First-principles data

At the HSE06+D3 level, Nd₃AlS₆ [Cmc2₁] (remark: 4f levels left out) shows a calculated energy gap of 2.91 eV.
According to DFT-HSE06, MgGaCrO4 [P4122] has a calculated energy gap of 5.19 eV.